We ran r²SCAN with HSE06 band edges on Nd on Ca's site in CaCuSF [P4/nmm] (in the growth that favours it most) (remark: further charges may be stable) and found that its defect formation energy at the valence band maximum (q = +1) is -0.49 eV and its defect formation energy at the valence band maximum (q = -1) is 5.07 eV.
We ran r²SCAN+rVV10 with HSE06 band edges on interstitial H in α-ZrI2 [P21/m] (in the growth that favours it most) and found that its defect formation energy at the valence band maximum (q = 0) is 0.56 eV.